DFT results

Calculations on the (120) surface plane of Zn4HgSe5 (space group I-4) with r2SCAN+rVV10 yield a surface energy per unit area of 0.49 J m⁻².
With r2SCAN+U, we obtain for the (-112) surface of NdVO3 (space group P21/m) a surface energy per unit area of 1.43 J m⁻².
Calculations on the (010) surface plane of BeSi30N40 (space group Pm) with DFT-r2SCAN yield a surface energy per unit area of 2.24 J m⁻².
Calculations on the (11-1) surface plane of Fe15CaAs32 (space group C2/m) with DFT-r2SCAN yield a surface energy per unit area of 0.84 J m⁻².
With r2SCAN+rVV10, we obtain for the (110) surface of AsTe (space group Fm-3m) a surface energy per unit area of 0.50 J m⁻².
Calculations on the (10-13) surface plane of wurtzite AlAs (space group P63mc) with DFT-r2SCAN yield a surface energy per unit area of 0.97 J m⁻².
With r2SCAN+U, we obtain for the (010) surface of Na5Mn2AlF12 (space group P21/c) a surface energy per unit area of 0.56 J m⁻².
With DFT-r2SCAN, we obtain for the (011) surface plane of NbMg2N3 (space group Cmcm) a surface energy per unit area of 1.50 J m⁻².
With DFT-r2SCAN, we obtain for the (100) surface of LiPrGe2 (space group Pnma) (ending in Li over Pr) a surface energy per unit area of 1.08 J m⁻².
Calculations on the (021) surface of GdBiO4 (space group C2/c) (ending in half a plane of O over O, half a plane of O and O) with DFT-r2SCAN yield a surface energy per unit area of 0.82 J m⁻².
Calculations on the (101) surface plane of CrCaP2O7 (space group P-1) (outermost layer 2 O, subsurface Cr) with r2SCAN+U yield a surface energy per unit area of 0.52 J m⁻².
With DFT-r2SCAN, we obtain for the (511) surface of CaBi2Ta2O9 (space group Cmc21) a surface energy per unit area of 1.08 J m⁻².
Calculations on the (10-13) surface plane of Ni4ThNd (space group P6/mmm) (spin polarisation off) with DFT-PBEsol yield a surface energy per unit area of 1.49 J m⁻².
Calculations on the (10-11) surface plane of CaCu5-type Co5Y with DFT-r2SCAN yield a surface energy per unit area of 2.14 J m⁻².
Calculations on the (221) surface plane of Al2ZnNi5 (space group Cmmm) (spin polarisation off) with DFT-r2SCAN yield a surface energy per unit area of 2.01 J m⁻².
Calculations on the (10-11) surface plane of β-Nb2N (space group P-31m) with DFT-r2SCAN yield a surface energy per unit area of 2.82 J m⁻².
Calculations on the (101) surface plane of Bi4Pb7Se13 (space group C2/m) with DFT-r2SCAN yield a surface energy per unit area of 0.32 J m⁻².
Calculations on the (010) surface plane of TiS5 (space group Cmcm) with r2SCAN+D4 yield a surface energy per unit area of 0.13 J m⁻².
With MACE-MPA-0 (machine-learned potential), we obtain for the (110) surface plane of RuCrNb2N2 (space group P4mm) (8.5-Å-thick slab) a surface energy per unit area of 1.66 J m⁻².
Calculations on the (100) surface plane of spinel Mg2GeO4 with DFT-r2SCAN yield a surface energy per unit area of 1.66 J m⁻².
Calculations on the (110) surface of PaC2 (space group I4/mmm) (ending in PaC2 over PaC2) with DFT-r2SCAN yield a surface energy per unit area of 1.25 J m⁻².
With DFT-r2SCAN, we obtain for the (210) surface plane of RhCa2H6 (space group Fm-3m) a surface energy per unit area of 0.76 J m⁻².
Calculations on the (112) surface plane of In5Gd3 (space group Cmcm) with DFT-r2SCAN yield a surface energy per unit area of 0.98 J m⁻².
With DFT-r2SCAN, we obtain for the (112) surface plane of Cd2SiTe4 (space group I-4) a surface energy per unit area of 0.38 J m⁻².